Formula, Symmetry, Case, Theory, Remark, Surface ionization energy [eV], experimental value
tetragonal ordered Sr0.8Ca0.2Te (001) surface, I4/mmm, "SrTe-terminated, with SrTe and CaTe beneath, from the bulk band edges", DFT-HSE06, -, 4.9, -
trigonal Ga4 N1 P3 (11-20) surface, P3m1, thickness t = 9.2 Å, DFT-PBEsol, -, 5.3, -
double perovskite Sr2SmSbO6 (001) surface, -, "terminated by 2 O, with SmSb beneath, from the bulk band edges", DFT-r2SCAN, 4f levels left out, 5.8, -
monoclinic Mn4 O12 Sr7 (011) surface, P21/c, "terminated by half a layer of O, with O beneath, from the bulk band edges", r²SCAN+U, -, 3.7, -
monoclinic Co1 Ge1 S1 (100) surface, P21/c, "S-terminated, with Co beneath, from the bulk band edges", DFT-HSE06, -, 5.4, -
orthorhombic RbTcO4 (rubidium pertechnetate), Pbcn, (010) face, r²SCAN+rVV10, -, 7.7, -
tetragonal La3 N11 Si6 (111) surface, P4bm, "La-terminated, with 2 N beneath, from the bulk band edges", DFT-r2SCAN, -, 3.7, -
orthorhombic Cd1 Cu2 Se2 Si1 Te2 (113) surface, Fmm2, "Te-terminated, with Si beneath, from the bulk band edges", r²SCAN+rVV10, -, 4.8, -
rhombohedral MgS (magnesium sulphide), R3m, "(01-12) face, terminated by half a layer of Mg, with S, Mg, S and Mg beneath, from the bulk band edges", DFT-HSE06, -, 7.7, -
CuAu-ordered copper indium sulfide (112) surface, P-4m2, "S-terminated, with CuIn beneath, from the bulk band edges", DFT-r2SCAN, -, 5.2, CuInS2 (I-42d): surface ionisation energy = 5.05 eV